formula & symmetry & method & absorption of a small sphere in water (400 to 700 nm) [μm²/μm³] & absorption of a small sphere in water (700 to 1350 nm) [μm²/μm³] \\
\hline
monoclinic NiAuBi₃ & C2/m, no. 12 & r²SCAN & 12 & 3.8 \\
tetragonal Sc₂TaFe & P4mm, no. 99 & r²SCAN & 16 & 4.8 \\
tetragonal CaPt₅P & P4/mmm, no. 123 & r²SCAN & 12 & 4.1 \\
tetragonal Ba₂ZnIn & P4/mmm, no. 123 & r²SCAN & 38 & 7.2 \\